Simulation summary

Crystal & Symmetry & Theory & Magnetisation [T] \\
\hline
Mn2Fe3Ti(PO4)6 & P1 & r2SCAN+U & 0.37 \\